Computed values

compound	space group	theory	Cr orbital magnetic moment (spin quantization axis along b) [μ_B]
CrSnF₅	Immm, no. 71	r2SCAN + spin-orbit coupling	-0.028